DFT results

| compound | space group | case | observed | method | remark | result |
|---|---|---|---|---|---|---|
| AgSc2InTe4 | Cmcm | - | - | r2SCAN+rVV10 | - | energy above hull (E_hull) 112 meV atom⁻¹; E_coh per atom 3.93 eV per atom; electronic density of states at the Fermi level N(EF) 0.03 per eV per atom; unrenormalised electronic heat capacity coefficient 0.56 mJ/(mol K²); D_calc 6.03 g/cm3; heat of formation with spin-orbit effects included -0.890 eV per atom |
| LuNbC2 | R-3m | - | - | PBEsol, harmonic, at constant volume | - | vibrational heat capacity at 298 K from PBEsol harmonic phonon calculations 75.6 J/(mol K) |
| Ag2CuInS4 | I-42m | - | - | PBEsol+DMFT | - | linear specific heat coefficient γ 16.648 mJ/(mol K²) |
| Ca3Ga3Al | C2/m | - | - | DFT (r2SCAN) | - | energy above hull (E_hull) 4 meV atom⁻¹; E_coh per atom 3.14 eV per atom; electronic density of states at the Fermi level N(EF) 0.50 per eV per atom; unrenormalised electronic heat capacity coefficient 8.26 mJ/(mol K²); D_calc 3.49 g/cm3 |
| Ni5AuAl4 | P4/mmm | - | - | DFT (r2SCAN) | - | energy above hull (E_hull) 27 meV atom⁻¹; E_coh per atom 4.64 eV per atom; electronic density of states at the Fermi level N(EF) 0.45 per eV per atom; unrenormalised electronic heat capacity coefficient 10.5 mJ/(mol K²); D_calc 8.17 g/cm3; heat of formation with spin-orbit effects included -0.537 eV per atom |
| 4H-carborundum (SiC) | - | at 5 GPa | SiC (4H, P63mc) at ambient pressure: linear thermal expansion coefficient = 4 10⁻⁶/K, linear thermal expansion coefficient = 4.2 10⁻⁶/K (in the basal plane), linear thermal expansion coefficient = 4.68 10⁻⁶/K (along c), heat capacity = 27.6 J/(mol K) (298 K); SiC (phase not stated) at ambient pressure: Grüneisen parameter = 0.76 (high-temperature value, thermal expansion) | DFT-PBEsol | - | wavenumber of the lowest-lying optical phonon at the Brillouin zone centre (negative if imaginary) 188.3 cm⁻¹; mean linear thermal expansivity at 300 K 1.976 ppm/K; in-plane (⊥ c) coefficient of linear thermal expansion at 300 K 1.935 ppm/K; c-axis coefficient of thermal expansion (CTE) at 300 K 2.056 ppm/K; Grüneisen parameter at 300 K 0.655; constant-pressure heat capacity at 300 K 26.66 J/(mol K) |
| BaRhIn | C2/m | - | - | DFT (r2SCAN) | - | energy above hull (E_hull) 0.0 meV atom⁻¹; E_coh per atom 3.80 eV per atom; electronic density of states at the Fermi level N(EF) 0.60 per eV per atom; unrenormalised electronic heat capacity coefficient 4.23 mJ/(mol K²); D_calc 6.90 g/cm3 |
| RhAgTe4 | P2/m | (100)-oriented surface, slab thickness = 10.2 Å | - | PBEsol+DMFT | - | linear specific heat coefficient γ 5.988 mJ/(mol K²) |
| NiSb2 alloyed with Cu at 2 of 8 Ni positions and Ga at 3 of 16 Sb positions | - | - | - | DFT (r2SCAN) | it fails the test of stability | (V_compound − V_elements)/V_elements -11.0 %; heat of formation -0.108 eV/atom; energy above the convex hull of competing phases 0.092 eV/atom |
| 6R-calcium disilicide (CaSi2) | - | - | - | DFT (r2SCAN) | - | phonon entropy Sph(50 K) 3.6 J/(mol K); phonon entropy Sph(100 K) 18.3 J/(mol K); phonon entropy Sph(200 K) 50.1 J/(mol K); phonon entropy Sph(298 K) 74.7 J/(mol K); phonon entropy Sph(600 K) 123.3 J/(mol K); phonon entropy Sph(1000 K) 160.8 J/(mol K) |
| BaCaGe | Pnma | - | - | DFT (r2SCAN) | - | phonon entropy Sph(50 K) 22.2 J/(mol K); phonon entropy Sph(100 K) 55.8 J/(mol K); phonon entropy Sph(200 K) 101.4 J/(mol K); phonon entropy Sph(298 K) 130.2 J/(mol K); phonon entropy Sph(600 K) 181.5 J/(mol K); phonon entropy Sph(1000 K) 219.6 J/(mol K) |
| NiRu2Pt8 | C2/m | - | - | DFT (r2SCAN) | - | energy above hull (E_hull) 30 meV atom⁻¹; E_coh per atom 5.72 eV per atom; electronic density of states at the Fermi level N(EF) 1.15 per eV per atom; unrenormalised electronic heat capacity coefficient 29.8 mJ/(mol K²); D_calc 18.77 g/cm3; heat of formation with spin-orbit effects included -0.018 eV per atom |